{"compound": "Cs3 Pb4 Pd1(110)", "space_group": "Pmmn", "method": "DFT-r2SCAN", "work function [eV]": 1.82}
{"compound": "delta-Sb2Te(0001)", "system": "Sb-terminated, with Sb and Sb beneath", "method": "r2SCAN+rVV10", "work function [eV]": 4.41}
{"compound": "In4 Sn5(010)", "space_group": "C2/m", "system": "4.8 Å thin film", "method": "HSEsol", "work function [eV]": 4.47}
{"compound": "Ga2 Mg2 Pd1(001)", "space_group": "C2/m", "system": "MgGa-terminated, with MgPd beneath", "method": "DFT-r2SCAN", "work function [eV]": 3.90}